We ran hybrid DFT (HSE06) on AgBaOH (space group P4/nmm) and found that its theoretical energy band gap is 0.00 eV.
We ran DFT (r2SCAN) on the (110) surface of CuAs2O4 (space group P42/mbc) (on: anion) and found that its ΔE_H* (anion site) is 0.61 eV.
We ran r2SCAN+rVV10 on Sr3AsP (space group C2/c) and found that its average electron effective mass is 0.28 m_e.
When a random alloy of Sb2S2.25Se0.75 (space group Pnma) is calculated with r2SCAN+rVV10, the mixing enthalpy ΔH_mix is 4.5 meV atom⁻¹, the regular-solution interaction parameter is 0.040 eV per shared site, the ρ is 4.87 g/cm3 and the excess volume over the linear Vegard interpolation between end members is 0.4 %.
When SrAu2InAl (space group I-4m2) is calculated with DFT (r2SCAN), the In NQCC (absolute value) is 49.0 MHz, the In NQR frequency ν_NQR (highest line) is 8.17 MHz, the V_zz at the Al nucleus is -0.74 ×10²¹ V/m², the asymmetry parameter η of the Al EFG tensor is 0.00, the Al NQCC (absolute value) is 2.62 MHz and the Al NQR frequency ν_NQR (highest line) is 0.785 MHz.
When V3Sb(110) on a LaSF(001) substrate is calculated with r2SCAN+rVV10, the shortest interatomic distance across the interface is 2.23 Å and the dipole-induced potential shift at the interface is -0.734 eV.
When NaLiRaSnSe4 (space group I-4) is calculated with DFT (r2SCAN), the static dielectric constant ε_0 is 9.6.
We ran r2SCAN+rVV10 on SnO (space group Pbcm) and found that its G is 16.2 GPa, its modulus of elasticity is 41.1 GPa, its Poisson's ratio ν is 0.27, its ρ is 6.31 g/cm3, its bulk modulus B is 25.3 GPa and its universal anisotropy index A^U is 24. In the lab, SnO (P4/nmm) shows a bulk modulus of 35 GPa. In the lab, SnO (cubic or tetragonal) shows a density of 6.446 g/cm³.
When NbO2Cl (space group Pnma) is calculated with r2SCAN+rVV10, the Nb–O nearest-neighbor distance is 1.80 Å and the Nb–Cl nearest-neighbor distance is 2.62 Å.
When Ba4AuZn (space group P4/mmm) is calculated with PET-OMat-S (machine-learned potential), the frequency of the lowest Γ-point optical mode (negative values denote imaginary frequencies) is 19.75 cm-1.
When NbMoSSe3 (space group P3m1) is calculated with DFT-PBEsol, the density of states within about 0.2 eV of the Fermi energy is 0.461 states/eV per atom.
We ran r2SCAN+rVV10 on C9H11Cl3N2O3 (space group P-1) and found that its hole effective mass m_h* at 6° from [010] is 5.8 m_e, its valence-band hole effective mass at an angle of 5° to the reciprocal axis c* is 14 m_e and its m_h at 11° to [100] is 17 m_e.
When monolayer HfSe2 on Pb(111) is calculated with r2SCAN+rVV10, the unrelaxed work of separation W_sep is 0.450 J/m2, the interlayer distance is 3.216 Å, the WF of the contact is 3.858 eV and the sheet-induced vacuum level shift is 1.037 eV.
We ran DFT-PBEsol on Mg2FeH6 (space group Fm-3m) (10 GPa) and found that its Poisson's ratio ν_H in the Hill approximation is 0.228, its aggregate compressional wave velocity V_P is 8.490 km s⁻¹, its transverse wave speed c_T in a polycrystalline solid is 5.037 km s⁻¹ and its θ_D^el is 894.2 K.
When ScPd2InGa2 (space group P-3m1) is calculated with DFT (r2SCAN), the theoretical energy band gap is 0.00 eV.
When NdB6(111) on a ScAlN2(100) [wurtzite (11-20)] substrate is calculated with r2SCAN+rVV10, the shortest interatomic distance across the interface is 1.57 Å and the dipole-induced potential shift at the interface is -0.14 eV.
When rhombohedral LaCrO3 is calculated with r2SCAN+U, the orientation-averaged linear expansion coefficient α(300 K) is 7.7 ppm/K, the mean coefficient of linear thermal expansion from 300 to 1000 K is 9.0 ppm/K, the full-QHA average linear expansion coefficient α at room temperature is 8.1 ppm/K, the thermodynamic Gruneisen parameter (300 K) is 1.56, the thermal pressure coefficient at room temperature is 4.3 MPa/K and the zero-point volume expansion is 0.68 % of volume. Measurements on it find a linear thermal expansion coefficient of 9.5 10⁻⁶/K (rhombohedral, ceramic, above the 240-290 C phase transition).
When ScTaO4(110) on a PbSe(110) substrate is calculated with r2SCAN+rVV10, the ideal work of separation (W_sep) is 0.51 J/m2, the shortest interatomic distance across the interface is 2.38 Å and the dipole-induced potential shift at the interface is -0.12 eV.
We ran r2SCAN+rVV10 on Cs3Ce2ScS6 (space group C2/m) and found that its electron DOS effective mass is 0.85 m_e, its conduction band effective density of states N_c at room temperature is 2e+19 per cm³, its splitting between the lowest CB and the next like-spin CB is 0.31 eV, its energy of the opposite-spin conduction band minimum above the CBM is 0.08 eV, its density of states effective mass of holes is 13 m_e and its effective density of states at the valence band edge at room temperature is 1.2e+21 per cm³.
When Hf2ZrWN4 (space group P3m1) is calculated with MACE-MPA-0 (machine-learned potential), the frequency of the lowest Γ-point optical mode (negative values denote imaginary frequencies) is 70.05 cm-1.
When CuAlSeS (space group I212121) (T = 600 K) is calculated with DFT (r2SCAN), the a-axis phonon thermal conductivity κ_ph is 2.4 W m-1 K-1, the b-axis lattice thermal conductivity is 2.3 W m-1 K-1 and the c-axis phonon thermal conductivity k_ph is 2.4 W m-1 K-1.
We ran DFT (r2SCAN) on SrMgAsF (space group P4/nmm) (T = 300 K) and found that its cubic force at classical thermal amplitudes (% of harmonic) is 19, its percentage of the inverse lifetime of heat-carrying phonons due to four-phonon collisions is 9 and its off-diagonal contribution to lattice thermal conductivity in percent is 3.
When a neutral C interstitial in Hf2Zr2Al3 (space group Cmmm) (28-atom cell) is calculated with optB86b-vdW, the density of states within about 0.4 eV of the Fermi energy is 0.611 states/eV per atom.
We ran SevenNet-0 (machine-learned potential) on infinite-layer LaNiO2 (-1% equibiaxial strain in (100)) and found that its strain energy per atom is 2.074 meV atom⁻¹ and its average in-plane stress (σ_xx + σ_yy)/2 (tensile > 0) is -2.509 GPa.
We ran r2SCAN+rVV10 on C14H20N2O2S (space group P-1) and found that its C–H nearest-neighbor distance is 1.08 Å, its nearest-neighbour spacing d(C–C) is 1.33 Å, its O–S nearest-neighbor distance is 1.45 Å and its nearest-neighbour spacing d(N–N) is 1.46 Å.
When Nb4GeC3 (space group P63/mmc) is calculated with DFT (r2SCAN), the V_zz at the Ge nucleus is -17.2 ×10²¹ V/m², the asymmetry parameter η of the Ge EFG tensor is 0.00, the Ge NQCC (absolute value) is 81.4 MHz and the Ge NQR frequency ν_NQR (highest line) is 13.6 MHz.
We ran DFT (r2SCAN) on PdGa4 (space group P-421c) and found that its plasma frequency is 6.12 eV, its v_F,rms is 8.70 ×10⁵ m/s, its resistivity–mean free path product (ρλ) is 12.2 ×10⁻¹⁶ Ω m², its minimum plasma frequency is 4.90 eV, its ω_p,max is 6.64 eV and its electrical resistivity times electron mean free path (ρ·λ) for transport along the best axis is 10.4 ×10⁻¹⁶ Ω m².
We ran DFT (r2SCAN) on BaRhOF4 (space group Pbcm) and found that its mean atomic volume is 14.1 Å^3/atom.
We ran hybrid DFT (HSE06) on NaVMo2O8 (space group C2/m) and found that its theoretical min. direct gap is 2.55 eV.
We ran DFT (LDA) on BaSrZr2O6 (space group Amm2) (remark: doubtful: it includes the strain energy of another functional's geometry) and found that its enthalpy of formation is -3.66 eV atom⁻¹.
When the SiB3(010)/Ba2CaWO6(112) heterointerface is calculated with r2SCAN+rVV10 with HSE06 band edges, the valence band step from Ba2CaWO6 to SiB3 is 2.06 eV and the conduction band step from Ba2CaWO6 to SiB3 is 0.01 eV.
When a (10-10) slab of Hf (space group P63/mmc) (Hf-terminated, with 2 Hf beneath) is calculated with DFT (r2SCAN), the γ_surf is 1.92 J/m2.